r2SCAN meta-GGA gives ScPt2In in P63/mmc a cell volume of 149.4 Å³ and a number of atoms in the cell of 8.

r2SCAN meta-GGA predicts that K3H3Br2ClI3 in P1, no. 1 has a cell volume (Z = 1) of 458.1 Å³.

TM gives KScBi2O6 in R3, no. 146 a cell volume (hexagonal axes, Z = 3) of 451.5 Å³.

PET-MAD-S 1.6 (machine-learned potential) predicts that Zr2Zn2GaAl in P-6m2, no. 187 has a cell volume of 103.9 Å³ and a number of atoms in the cell of 6.

r2SCAN meta-GGA gives Ti4N5 in P-1, no. 2 a cell volume of 184.5 Å³ and a number of atoms in the cell of 18.

HSE06 hybrid DFT gives stannite Cu2ZnGeSe4 in I-42m, no. 121 a cell volume (Z = 2) of 353.8 Å³.

optB86b-vdW predicts that GdTe3 in Cmcm, no. 63 has a cell volume of 482.4 Å³, a number of atoms in the cell of 16 and a volume per atom of 30.15 Å³.

PBE+D3 gives Be3Al2Si6O18 beryl a cell volume of 687.3 Å³, a number of atoms in the cell of 58 and a volume per atom of 11.85 Å³.

r2SCAN meta-GGA gives Ga2Al2C in R-3m, no. 166 a cell volume (hexagonal axes) of 208.8 Å³ and a number of atoms in the cell of 15.

DFT (PBEsol) gives Au4Ge in I-42m, no. 121 a cell volume of 184.0 Å³, a number of formula units Z of 2 and a volume per atom of 18.40 Å³.

PET-OMat-S (machine-learned potential) gives Ni2Pd2Sn3 in Amm2, no. 38 a cell volume (Z = 2) of 255.2 Å³ and a volume per atom of 18.23 Å³.

SCAN gives Ba3ZnO in Pm-3m a cell volume (Z = 1) of 161.5 Å³.

r2SCAN meta-GGA gives Ag2O in Fm-3m, no. 225 a cell volume of 185.4 Å³ and a number of atoms in the cell of 12.

r2SCAN meta-GGA predicts that Sc3Ti3Zn7 in R3m (remark: doubtful) has a cell volume (hexagonal axes, Z = 3) of 651.7 Å³.

r2SCAN meta-GGA gives SbSeI in C2/m a cell volume of 435.1 Å³ and a number of atoms in the cell of 12.

rev-vdW-DF2 predicts that NbPd3 in Fmmm, no. 69 has a cell volume of 245.7 Å³, a number of formula units Z of 4 and a volume per atom of 15.35 Å³.

r2SCAN meta-GGA gives CeNi2Sn2 in I4/mmm, no. 139 a cell volume of 204.3 Å³ and a number of formula units Z of 2.

DFT-LDA gives α-B in R-3m, no. 166 a cell volume (hexagonal axes, 36 atoms) of 252.8 Å³.

HSE06 hybrid DFT predicts that Ca3In2As4 in C2/m has a cell volume (18 atoms) of 507.8 Å³ and a volume per atom of 28.21 Å³.

DFT (PBEsol) predicts that chalcopyrite MgSiAs2 in I-42d has a cell volume (16 atoms) of 374.0 Å³.

DFT (PBEsol) gives cubic PbHfO3 in Pm-3m a cell volume (Z = 1) of 69.28 Å³.

WC gives LiCdPtSn in F-43m, no. 216 a cell volume (Z = 4) of 277.2 Å³ and a volume per atom of 17.32 Å³.

r2SCAN+D3(BJ)-ATM predicts that Ba2ThCu2Se5 in C2/m has a cell volume (20 atoms) of 528.0 Å³.

HSE06 hybrid DFT gives La2SF4 in R-3m, no. 166 a cell volume (hexagonal axes) of 339.4 Å³ and a number of formula units Z of 3.

r2SCAN+rVV10 predicts that Nd3Dy in P63/mmc has a cell volume (Z = 2) of 276.5 Å³ and a volume per atom of 34.56 Å³.

MACE-MPA-0 (machine-learned potential) gives YSc2Ga2N5 in R-3m, no. 166 a cell volume (hexagonal axes, Z = 3) of 340.5 Å³.

DFT (PBEsol) predicts that MnMg3Se4 in P-42m, no. 111 has a cell volume of 204.7 Å³ and a number of formula units Z of 1.

EAM (force field) predicts that PdNi in Pmmn, no. 59 has a cell volume (Z = 2) of 52.58 Å³ and a volume per atom of 13.15 Å³.

r2SCAN meta-GGA gives Fe4CoGa in P4/mmm, no. 123 a cell volume of 71.52 Å³, a number of atoms in the cell of 6 and a volume per atom of 11.92 Å³.

r2SCAN+rVV10 gives Be2Hg2Zn3Te7 in R3m, no. 160 a cell volume (hexagonal axes) of 1185 Å³ and a number of atoms in the cell of 42.

r2SCAN meta-GGA predicts that EuNi2Si2 in I4/mmm, no. 139 has a cell volume of 155.6 Å³ and a number of formula units Z of 2.

GFN1-xTB (tight binding) predicts that GeSi9 in Cm has a cell volume (20 atoms) of 444.1 Å³.